Calculated properties

r2SCAN run on Mg2Sn5 (Pmmn) finished: mean Bader basin volume (Mg) = 8.0 Å³, mean Bader basin volume (Sn) = 32.7 Å³
r2SCAN+rVV10 run on CsHTe (Amm2) finished: mean Bader basin volume (Cs) = 40.7 Å³, mean Bader basin volume (H) = 8.8 Å³, mean Bader basin volume (Te) = 51.4 Å³
r2SCAN run on Ba2Ga2Sr (P-3m1) finished: mean Bader basin volume (Ba) = 36.7 Å³, mean Bader basin volume (Sr) = 25.9 Å³, mean Bader basin volume (Ga) = 46.6 Å³
r2SCAN+rVV10 run on Au2BaBi4 (P4_2/mnm) finished: mean Bader basin volume (Ba) = 28.7 Å³, mean Bader basin volume (Au) = 27.9 Å³, mean Bader basin volume (Bi) = 30.4 Å³
r2SCAN+rVV10 run on CrMoTe4 (P1) finished: mean Bader basin volume (Cr) = 11.7 Å³, mean Bader basin volume (Mo) = 16.3 Å³, mean Bader basin volume (Te) = 32.2 Å³
r2SCAN run on Ag4InSc (F-43m) finished: mean Bader basin volume (Sc) = 13.2 Å³, mean Bader basin volume (Ag) = 19.4 Å³, mean Bader basin volume (In) = 24.3 Å³
r2SCAN run on AlBaSiZn2 (Imm2) finished: mean Bader basin volume (Ba) = 25.2 Å³, mean Bader basin volume (Zn) = 19.5 Å³, mean Bader basin volume (Al) = 14.2 Å³, mean Bader basin volume (Si) = 27.9 Å³
r2SCAN+rVV10 run on GeTe5Tl2 (P4/mbm) finished: mean Bader basin volume (Tl) = 29.5 Å³, mean Bader basin volume (Ge) = 19.3 Å³, mean Bader basin volume (Te) = 36.0 Å³
r2SCAN+rVV10 run on C4H4N6 (Fdd2) finished: mean Bader basin volume (C) = 11.0 Å³, mean Bader basin volume (H) = 5.5 Å³, mean Bader basin volume (N) = 12.8 Å³
r2SCAN+rVV10 run on Hf2LiNa3Te6 (C2/m) finished: mean Bader basin volume (Na) = 9.9 Å³, mean Bader basin volume (Li) = 4.2 Å³, mean Bader basin volume (Hf) = 15.0 Å³, mean Bader basin volume (Te) = 45.9 Å³
r2SCAN run on O2Pu2S (P-3m1) finished: mean Bader basin volume (Pu) = 18.9 Å³, mean Bader basin volume (O) = 13.3 Å³, mean Bader basin volume (S) = 25.9 Å³
r2SCAN+rVV10 run on CHO (P-1) finished: mean Bader basin volume (C) = 8.0 Å³, mean Bader basin volume (H) = 2.2 Å³, mean Bader basin volume (O) = 16.6 Å³
r2SCAN+rVV10 run on BaNpRb2Se4 (P2/m) finished: mean Bader basin volume (Rb) = 30.0 Å³, mean Bader basin volume (Ba) = 27.7 Å³, mean Bader basin volume (Np) = 21.4 Å³, mean Bader basin volume (Se) = 41.2 Å³
r2SCAN run on Al2LaPd2 (I4/mmm) finished: mean Bader basin volume (La) = 22.2 Å³, mean Bader basin volume (Pd) = 29.0 Å³, mean Bader basin volume (Al) = 9.5 Å³
r2SCAN run on Bi2NiZr4 (I4/mcm) finished: mean Bader basin volume (Zr) = 17.5 Å³, mean Bader basin volume (Ni) = 18.4 Å³, mean Bader basin volume (Bi) = 36.6 Å³
r2SCAN run on AuGaNi (Cmcm) finished: mean Bader basin volume (Ni) = 11.5 Å³, mean Bader basin volume (Au) = 19.7 Å³, mean Bader basin volume (Ga) = 12.4 Å³